Within r²SCAN, Ba$_{2}$Ir$_{4}$GaGe$_{4}$ [Cmcm] is found to have an orbital-resolved DOS at E$_{F}$ for Ba 5d (eV⁻¹ per Ba atom) of 0.30, an orbital-resolved DOS at E$_{F}$ for Ir 5d (eV⁻¹ per Ir atom) of 0.27, an orbital-resolved DOS at E$_{F}$ for Ga 4s (eV⁻¹ per Ga atom) of 0.057, an orbital-resolved DOS at E$_{F}$ for Ga 4p (eV⁻¹ per Ga atom) of 0.30, an orbital-resolved DOS at E$_{F}$ for Ge 4s (eV⁻¹ per Ge atom) of 0.028 and an orbital-resolved DOS at E$_{F}$ for Ge 4p (eV⁻¹ per Ge atom) of 0.26.
Y$_{5}$Rh$_{4}$Ge$_{10}$ [P4/mbm] was studied in r²SCAN, where its orbital-resolved DOS at E$_{F}$ for Y 4d (eV⁻¹ per Y atom) equals 0.42, its orbital-resolved DOS at E$_{F}$ for Rh 4d (eV⁻¹ per Rh atom) equals 0.38, its orbital-resolved DOS at E$_{F}$ for Ge 4s (eV⁻¹ per Ge atom) equals 0.031 and its orbital-resolved DOS at E$_{F}$ for Ge 4p (eV⁻¹ per Ge atom) equals 0.24.
Ti$_{2}$Cr$_{3}$Si [P6$_{3}$/mmc] was studied in r²SCAN, where its orbital-resolved DOS at E$_{F}$ for Ti 3d (eV⁻¹ per Ti atom) equals 0.96, its orbital-resolved DOS at E$_{F}$ for Cr 3d (eV⁻¹ per Cr atom) equals 0.81 and its orbital-resolved DOS at E$_{F}$ for Si 3p (eV⁻¹ per Si atom) equals 0.17.
Within r2SCAN+rVV10, CrSnTe$_{3}$ [P2$_{1}$/m] is found to have an orbital-resolved DOS at E$_{F}$ for Cr 3d (eV⁻¹ per Cr atom) of 0.23, an orbital-resolved DOS at E$_{F}$ for Sn 5s (eV⁻¹ per Sn atom) of 0.22, an orbital-resolved DOS at E$_{F}$ for Sn 5p (eV⁻¹ per Sn atom) of 0.17, an orbital-resolved DOS at E$_{F}$ for Te 5s (eV⁻¹ per Te atom) of 0.009 and an orbital-resolved DOS at E$_{F}$ for Te 5p (eV⁻¹ per Te atom) of 0.37.
Within r²SCAN, Ba$_{3}$CrN$_{3}$ [Cmcm] is found to have an orbital-resolved DOS at E$_{F}$ for Ba 5d (eV⁻¹ per Ba atom) of 0.49, an orbital-resolved DOS at E$_{F}$ for Cr 3d (eV⁻¹ per Cr atom) of 0.72 and an orbital-resolved DOS at E$_{F}$ for N 2p (eV⁻¹ per N atom) of 0.090.
Y$_{2}$PtGa$_{8}$ [P4/mmm] was studied in r²SCAN, where its orbital-resolved DOS at E$_{F}$ for Y 4d (eV⁻¹ per Y atom) equals 0.40, its orbital-resolved DOS at E$_{F}$ for Pt 5d (eV⁻¹ per Pt atom) equals 0.19, its orbital-resolved DOS at E$_{F}$ for Ga 4s (eV⁻¹ per Ga atom) equals 0.079 and its orbital-resolved DOS at E$_{F}$ for Ga 4p (eV⁻¹ per Ga atom) equals 0.24.
Within r²SCAN, Li$_{4}$Ba$_{2}$GeSi [Pmm2] is found to have an orbital-resolved DOS at E$_{F}$ for Ba 5d (eV⁻¹ per Ba atom) of 0.11, an orbital-resolved DOS at E$_{F}$ for Ge 4s (eV⁻¹ per Ge atom) of 0.002, an orbital-resolved DOS at E$_{F}$ for Ge 4p (eV⁻¹ per Ge atom) of 0.16 and an orbital-resolved DOS at E$_{F}$ for Si 3p (eV⁻¹ per Si atom) of 0.15.
Within r²SCAN, perovskite-type SmRh$_{3}$B is found to have an orbital-resolved DOS at E$_{F}$ for Sm 5d (eV⁻¹ per Sm atom) of 0.073, an orbital-resolved DOS at E$_{F}$ for Rh 4d (eV⁻¹ per Rh atom) of 0.87 and an orbital-resolved DOS at E$_{F}$ for B 2p (eV⁻¹ per B atom) of 0.028.
DyPtP [P-6m2] was studied in r²SCAN, where its orbital-resolved DOS at E$_{F}$ for Dy 5d (eV⁻¹ per Dy atom) equals 0.54, its orbital-resolved DOS at E$_{F}$ for Pt 5d (eV⁻¹ per Pt atom) equals 0.17 and its orbital-resolved DOS at E$_{F}$ for P 3p (eV⁻¹ per P atom) equals 0.19.
HfZr$_{4}$C$_{5}$ [I4/mmm] was studied in r²SCAN, where its orbital-resolved DOS at E$_{F}$ for Hf 5d (eV⁻¹ per Hf atom) equals 0.069, its orbital-resolved DOS at E$_{F}$ for Zr 4d (eV⁻¹ per Zr atom) equals 0.079 and its orbital-resolved DOS at E$_{F}$ for C 2p (eV⁻¹ per C atom) equals 0.16.
ZrNb6Sn6 [P6/mmm] was studied in r²SCAN, where its orbital-resolved DOS at E$_{F}$ for Zr 4d (eV⁻¹ per Zr atom) equals 0.50, its orbital-resolved DOS at E$_{F}$ for Nb 4d (eV⁻¹ per Nb atom) equals 0.64, its orbital-resolved DOS at E$_{F}$ for Sn 5s (eV⁻¹ per Sn atom) equals 0.008 and its orbital-resolved DOS at E$_{F}$ for Sn 5p (eV⁻¹ per Sn atom) equals 0.070.
Ni$_{2}$Zn$_{2}$Ga [C2/m] was studied in r²SCAN, where its orbital-resolved DOS at E$_{F}$ for Ni 3d (eV⁻¹ per Ni atom) equals 0.38, its orbital-resolved DOS at E$_{F}$ for Zn 3d (eV⁻¹ per Zn atom) equals 0.008, its orbital-resolved DOS at E$_{F}$ for Ga 4s (eV⁻¹ per Ga atom) equals 0.044 and its orbital-resolved DOS at E$_{F}$ for Ga 4p (eV⁻¹ per Ga atom) equals 0.31.
Li$_{4}$Pd$_{2}$TlGe [P-4m2] was studied in r²SCAN, where its orbital-resolved DOS at E$_{F}$ for Pd 4d (eV⁻¹ per Pd atom) equals 0.28, its orbital-resolved DOS at E$_{F}$ for Tl 6s (eV⁻¹ per Tl atom) equals 0.055, its orbital-resolved DOS at E$_{F}$ for Tl 6p (eV⁻¹ per Tl atom) equals 0.87, its orbital-resolved DOS at E$_{F}$ for Ge 4s (eV⁻¹ per Ge atom) equals 0.054 and its orbital-resolved DOS at E$_{F}$ for Ge 4p (eV⁻¹ per Ge atom) equals 0.74.
Within r²SCAN, Ir$_{2}$InGa$_{2}$ [P4/mbm] is found to have an orbital-resolved DOS at E$_{F}$ for Ir 5d (eV⁻¹ per Ir atom) of 0.30, an orbital-resolved DOS at E$_{F}$ for In 5s (eV⁻¹ per In atom) of 0.086, an orbital-resolved DOS at E$_{F}$ for In 5p (eV⁻¹ per In atom) of 0.21, an orbital-resolved DOS at E$_{F}$ for Ga 4s (eV⁻¹ per Ga atom) of 0.026 and an orbital-resolved DOS at E$_{F}$ for Ga 4p (eV⁻¹ per Ga atom) of 0.098.
Within r²SCAN, FeCuZn$_{6}$ [P4/mmm] is found to have an orbital-resolved DOS at E$_{F}$ for Fe 3d (eV⁻¹ per Fe atom) of 0.84, an orbital-resolved DOS at E$_{F}$ for Cu 3d (eV⁻¹ per Cu atom) of 0.085 and an orbital-resolved DOS at E$_{F}$ for Zn 3d (eV⁻¹ per Zn atom) of 0.008.
Within r²SCAN, Sr3Pd2Pt7 [R-3m] is found to have an orbital-resolved DOS at E$_{F}$ for Sr 4d (eV⁻¹ per Sr atom) of 0.12, an orbital-resolved DOS at E$_{F}$ for Pd 4d (eV⁻¹ per Pd atom) of 0.49 and an orbital-resolved DOS at E$_{F}$ for Pt 5d (eV⁻¹ per Pt atom) of 0.59.
Within r²SCAN, Zr$_{2}$Rh$_{3}$Au [P-3m1] is found to have an orbital-resolved DOS at E$_{F}$ for Zr 4d (eV⁻¹ per Zr atom) of 0.37, an orbital-resolved DOS at E$_{F}$ for Rh 4d (eV⁻¹ per Rh atom) of 0.22 and an orbital-resolved DOS at E$_{F}$ for Au 5d (eV⁻¹ per Au atom) of 0.039.
Within r²SCAN, Ba3Al2Ge2 [C2/m] is found to have an orbital-resolved DOS at E$_{F}$ for Ba 5d (eV⁻¹ per Ba atom) of 0.52, an orbital-resolved DOS at E$_{F}$ for Al 3p (eV⁻¹ per Al atom) of 0.44, an orbital-resolved DOS at E$_{F}$ for Ge 4s (eV⁻¹ per Ge atom) of 0.020 and an orbital-resolved DOS at E$_{F}$ for Ge 4p (eV⁻¹ per Ge atom) of 0.30.
Within r²SCAN, Mg$_{11}$Pt$_{4}$In$_{9}$ [Cmmm] is found to have an orbital-resolved DOS at E$_{F}$ for Pt 5d (eV⁻¹ per Pt atom) of 0.17, an orbital-resolved DOS at E$_{F}$ for In 5s (eV⁻¹ per In atom) of 0.099 and an orbital-resolved DOS at E$_{F}$ for In 5p (eV⁻¹ per In atom) of 0.44.
TmOsB4 [Pbam] was studied in r²SCAN, where its orbital-resolved DOS at E$_{F}$ for Tm 5d (eV⁻¹ per Tm atom) equals 0.13, its orbital-resolved DOS at E$_{F}$ for Os 5d (eV⁻¹ per Os atom) equals 0.35 and its orbital-resolved DOS at E$_{F}$ for B 2p (eV⁻¹ per B atom) equals 0.072.